Calculations on As1 Ba1 Pb1 (No. 129) with r2SCAN yield a bulk modulus of 34 GPa.